First-principles data

Ni5Pt6Ga (space group Immm, orthorhombic) was studied in DFT-r2SCAN, where its nickel 3d occupation number per atom equals 8.7, its centroid of the occupied Ni 3d PDOS (EF = 0) equals -2.03 eV, its platinum 5d occupation number per atom equals 9.0, its centroid of the occupied Pt 5d PDOS (EF = 0) equals -3.72 eV, its gallium 4s occupation number per atom equals 1.2 and its centroid of the occupied Ga 4s PDOS (EF = 0) equals -7.75 eV.

NbP4S10Cl5 (space group P-1, triclinic) was studied in r2SCAN+rVV10, where its niobium 4d occupation number per atom equals 3.5, its phosphorus 3p occupation number per atom equals 2.8, its sulfur 3p occupation number per atom equals 4.4, its band center ε_3p − E_VBM of occupied S states equals -2.50 eV, its chlorine 3p occupation number per atom equals 5.3 and its band center ε_3p − E_VBM of occupied Cl states equals -3.01 eV.

Within DFT-r2SCAN, Ni14GaAl (space group P4/mmm, tetragonal) is found to have a nickel 3d occupation number per atom of 8.8, a centroid of the occupied Ni 3d PDOS (EF = 0) of -2.28 eV, a gallium 4s occupation number per atom of 1.3, a centroid of the occupied Ga 4s PDOS (EF = 0) of -7.81 eV, a gallium 4p occupation number per atom of 2.6 and a centroid of the occupied Ga 4p PDOS (EF = 0) of -4.50 eV.

Sc4Mg3Bi (space group C2/m) was studied in DFT-r2SCAN, where its scandium 3d occupation number per atom equals 2.1, its centroid of the occupied Sc 3d PDOS (EF = 0) equals -1.06 eV, its bismuth 6s occupation number per atom equals 1.7, its centroid of the occupied Bi 6s PDOS (EF = 0) equals -11.64 eV, its bismuth 6p occupation number per atom equals 4.1 and its centroid of the occupied Bi 6p PDOS (EF = 0) equals -3.38 eV.

NaAuS (space group Ccce, orthorhombic) was studied in DFT-r2SCAN, where its gold 5d occupation number per atom equals 9.6, its band center ε_5d − E_VBM of occupied Au states equals -2.90 eV, its sulfur 3p occupation number per atom equals 5.0 and its band center ε_3p − E_VBM of occupied S states equals -2.47 eV.

C12H16O6 (space group P-1, triclinic) was studied in r2SCAN+rVV10, where its carbon 2p occupation number per atom equals 2.6, its band center ε_2p − E_VBM of occupied C states equals -4.29 eV, its hydrogen 1s occupation number per atom equals 0.7, its band center ε_1s − E_VBM of occupied H states equals -4.34 eV, its oxygen 2p occupation number per atom equals 4.4 and its band center ε_2p − E_VBM of occupied O states equals -3.23 eV.

InVF4 (space group C2/c) was studied in r2SCAN+U, where its indium 5s occupation number per atom equals 1.7, its band center ε_5s − E_VBM of occupied In states equals -2.03 eV, its indium 5p occupation number per atom equals 0.6, its band center ε_5p − E_VBM of occupied In states equals -4.33 eV, its vanadium 3d occupation number per atom equals 2.9 and its band center ε_3d − E_VBM of occupied V states equals -3.05 eV.

Within DFT-r2SCAN, Pd6AgSn (space group P4/mmm, tetragonal) is found to have a palladium 4d occupation number per atom of 9.4, a centroid of the occupied Pd 4d PDOS (EF = 0) of -2.48 eV, a silver 4d occupation number per atom of 9.8, a centroid of the occupied Ag 4d PDOS (EF = 0) of -4.37 eV, a tin 5s occupation number per atom of 1.3 and a centroid of the occupied Sn 5s PDOS (EF = 0) of -8.13 eV.